Simulation summary

Calculations on Mg7Mn5O12 [P3m1] with r²SCAN+U yield a B/G of 1.64, a longitudinal elastic wave velocity (vl) of 8.19 km s⁻¹, a S-wave velocity VS of 4.75 km s⁻¹, a Debye sound velocity vD of 5.27 km s⁻¹, a Debye temp. of 729 K and a minimum lattice contribution to the thermal conductivity of 2.1 W/(m K). With r²SCAN+rVV10 with HSE06 band edges, we obtain for Ni on Sn's site in Cd2Sn2SbP3 [C2] (in the growth that favours it most) a defect formation energy at mid-gap of 2.09 eV.